Computed values

Q: What does DD-r2SCANH give for Sr2MgTe3 (P-3m1) (P3m1 order with 33% unlike pairs)?
A: The calculated band gap is 2.77 eV.